First-principles data

According to r²SCAN+rVV10, Pd(111) on GaPO4(01−12) (berlinite structure) (remark: this method failed a lab check: a work of adhesion's change between two substrates) has a separation work of 0.960 J/m^2, a work of adhesion (capped at twice the metal surface energy) of 0.961 J/m^2 and a contact angle of 119 deg.

According to r²SCAN+rVV10, Fm-3m GeTe(110) on I4/mcm BaTe2(101) has an ideal work of separation (W_sep) of 0.749 J/m^2, a shortest distance across the interface of 2.71 Å and an interfacial dipole energy of 0.408 eV.

According to r²SCAN+rVV10, Na (111) on a CuS (0001) substrate has an ideal work of separation (W_sep) of 2.34 J/m^2, a shortest distance across the interface of 2.62 Å and a Φ(Na) − Φ(CuS) of -1.12 eV.

According to r²SCAN+rVV10, Hf₃AlN (010) on a Ba₂TiSi₂O₈ (100) substrate (remark: this method failed a lab check: work of separation) has an ideal work of separation (W_sep) of 1.78 J/m^2.

According to r²SCAN+rVV10, BaNiF₆ (10-10) on a cubic C (100) substrate has an ideal work of separation (W_sep) of 1.40 J/m^2, a shortest distance across the interface of 1.35 Å and an interfacial dipole energy of 1.75 eV.

At the r²SCAN+rVV10 level, F-43m GaSb(110) on Fm-3m CaO(100) shows an ideal work of separation (W_sep) of 0.387 J/m^2, a shortest distance across the interface of 1.91 Å and an interfacial dipole energy of 1.58 eV.

At the r²SCAN+rVV10 level, TaO₂ (100) on an InTe (111) substrate shows an ideal work of separation (W_sep) of 0.58 J/m^2, a shortest distance across the interface of 2.17 Å and a Φ(TaO₂) − Φ(InTe) of 0.36 eV.

At the r²SCAN+rVV10 level, TiO₂ (101) (I4₁/amd) on a BaNb₂O₆ (010) substrate shows an ideal work of separation (W_sep) of 0.894 J/m^2, a shortest distance across the interface of 1.91 Å and an interfacial dipole energy of 0.987 eV.

According to r²SCAN+rVV10, Ir(111) on ThO2(110) (fluorite structure) (remark: this method failed a lab check: a work of adhesion's change between two substrates) has a separation work of 1.18 J/m^2, a work of adhesion (capped at twice the metal surface energy) of 1.18 J/m^2 and a contact angle of 127 deg.

At the r²SCAN+rVV10 level, NbP (103) on a Mo₂B (101) substrate shows an ideal work of separation (W_sep) of 3.72 J/m^2, a shortest distance across the interface of 2.02 Å and a Φ(NbP) − Φ(Mo₂B) of 0.88 eV.

At the r²SCAN+rVV10 level, CaSe (100) on a MgS (100) substrate shows an ideal work of separation (W_sep) of 0.344 J/m^2, a shortest distance across the interface of 3.12 Å and an interfacial dipole energy of -0.0180 eV.

According to r²SCAN+rVV10, tetragonal BaTiO₃ (110) on a CuInS₂ (110) substrate has an ideal work of separation (W_sep) of 1.21 J/m^2, a shortest distance across the interface of 2.24 Å and an interfacial dipole energy of -1.11 eV.